DFT results

With r2SCAN+rVV10, we obtain for the Ag(111)/PbWO<sub>4</sub>(101) interface (remark: this method failed a lab check: a work of adhesion's change between two substrates) an ideal work of separation of 0.540 J m⁻², a work of adhesion (capped at twice the metal surface energy) of 0.537 J m⁻² and a Young's contact angle of 125 degrees.
With r2SCAN+rVV10, we obtain for CdZnTe<sub>2</sub>(112) [zincblende (110)] covered by NbSe<sub>2</sub>(0001) (remark: this method failed a lab check: work of separation) an ideal work of separation of 0.23 J m⁻².
Calculations on cubic HfO<sub>2</sub>(110) covered by FeNi<sub>3</sub>(110) with r2SCAN+rVV10 (remark: this method failed a lab check: work of separation) yield an ideal work of separation of 2.68 J m⁻².
With r2SCAN+rVV10, we obtain for rhombohedral InSe(0001) covered by Pb(111) (remark: this method failed a lab check: work of separation) an ideal work of separation of 0.386 J m⁻².
Calculations on BiCuS<sub>2</sub>(001) covered by HfN(100) with r2SCAN+rVV10 (remark: this method failed a lab check: work of separation) yield an ideal work of separation of 1.97 J m⁻².
Calculations on the Cu<sub>3</sub>Au(111)/C49-type TiSi<sub>2</sub>(111) interface with r2SCAN+rVV10 yield an ideal work of separation of 2.54 J m⁻², a work of adhesion (capped at twice the metal surface energy) of 2.54 J m⁻², a Young's contact angle of 56 degrees and a vertical distance across the interface of 1.66 Å.
With r2SCAN+rVV10, we obtain for SrSiO<sub>3</sub>(100) covered by Ni(100) (remark: this method failed a lab check: work of separation) an ideal work of separation of 0.95 J m⁻².
Calculations on Pm-3m KZnF3(110) on R-3m RbTmS2(10-14) with r2SCAN+rVV10 yield an ideal work of separation of 0.664 J m⁻², a shortest distance across the interface of 2.19 Å and an interface dipole potential of -0.141 eV.
Calculations on BaMoO<sub>4</sub>(001) covered by AlGaAs<sub>2</sub>(001) [zincblende (100)] with r2SCAN+rVV10 yield an ideal work of separation of 0.766 J m⁻², a shortest distance across the interface of 2.10 Å and an interface dipole potential of 1.61 eV.
Calculations on InS(010) covered by NbSb<sub>2</sub>(20-1) with r2SCAN+rVV10 (remark: this method failed a lab check: work of separation) yield an ideal work of separation of 1.07 J m⁻².
Calculations on Cu(100) covered by Ta<sub>2</sub>B(001) with r2SCAN+rVV10 yield an ideal work of separation of 4.73 J m⁻², a shortest distance across the interface of 2.23 Å and a ΔΦ (film relative to the substrate) of 0.68 eV.
With r2SCAN+rVV10, we obtain for rhombohedral Al<sub>2</sub>O<sub>3</sub>(0001) covered by PrOI(001) an ideal work of separation of 0.362 J m⁻², a shortest distance across the interface of 2.89 Å and an interface dipole potential of -0.845 eV.